{"compound": "FeSbTe", "space_group": "P21/c, no. 14", "method": "DFT (r2SCAN)", "unit cell volume (Z = 4) [Å³]": 244.1}